First-principles data

formula  space group  theory  result
SrBaTe2  R3m, no. 160  MACE-MPA-0 (machine-learned potential)  cell volume (hexagonal axes) 496.8 Å³; number of formula units Z 3
skutterudite IrSb3  -  PET-MAD-S 1.6 (machine-learned potential)  conventional cell volume (Z = 8) 809.6 Å³
SnZrS3  Pnma, no. 62  r²SCAN+rVV10  cell volume V (Z = 4) 479.6 Å³; volume per atom 23.98 Å³
GeSb4S7  P-3m1, no. 164  HSE06+D3  volume of the unit cell 267.8 Å³; number of atoms in the cell 12
MnNaAs  P4/nmm, no. 129  MACE-MPA-0 (machine-learned potential)  cell volume 117.0 Å³; number of formula units Z 2
Sr2HfSnO6  I4/m  PBE  cell volume V 276.4 Å³; number of formula units Z 2
Hg2SSe  P3m1  LDA  conventional cell volume 105.9 Å³; number of atoms in the cell 4
Mo5Ru2Nb  I4/mmm, no. 139  r2SCAN  unit cell volume (Z = 2) 246.5 Å³; volume per atom 15.40 Å³
BaZnSi  P63/mmc  PBEsol  volume of the conventional unit cell (Z = 2) 155.1 Å³
Al4PAsSb2  I-4, no. 82  PBEsol  volume of the unit cell (16 atoms) 401.3 Å³
RhIn2  P4/mmm  r²SCAN+rVV10  conventional cell volume (3 atoms) 62.58 Å³; volume per atom 20.86 Å³
hydrophilite (CaCl2)  -  PBEsol  cell volume V 163.9 Å³; number of atoms in the cell 6